First-principles data

AcCrAsO6 [C2]; r2SCAN+U; net spin moment 0.00 μ_B/atom